Calculated properties

compound & space group & case & theory & remark & result \\
\hline
β-Ga2O3 & - & sulfur–nitrogen defect pair (SO–NO) & HSE06 & N_O–S_O(+5) may not be converged; the host may rearrange around N_O–S_O(+5); S_O(+4) may not be converged; the host may rearrange around S_O(+4) & association energy (positive if bound) for N(O)^• + S(O)^•••• → (N(O)-S(O))^••••• 0.85 eV \\
HfZrO4 & Pc & fluorine–fluorine defect pair (FO–FO), modeled as an ordered alloy & r2SCAN & - & association energy (positive if bound) for F(O)^• + F(O)^• → (F(O)-F(O))^•• -0.16 eV \\
h-BN & P6_3/mmc & nitrogen–aluminum defect pair (NB–AlB) & HSE06 & some electrons of Al_B–N_B(-2) may be the host's own; the host may rearrange around Al_B–N_B(-2); some electrons of Al_B(-2) may be the host's own; the host may rearrange around N_B(-1) & association energy (positive if bound) for Fermi level at the conduction band minimum 0.53 eV \\
wurtzite AlN & P63mc & Ge on Al's site next to S on N's site & PBE0 & - & association energy (positive if bound) for Ge(Al)^• + S(N)^• → (Ge(Al)-S(N))^•• -0.66 eV; association energy (positive if bound) for Ge(Al)′ + S(N)^• → (Ge(Al)-S(N))^× 1.10 eV; association energy (positive if bound) for Ge(Al)′ + S(N)^× → (Ge(Al)-S(N))′ 1.10 eV \\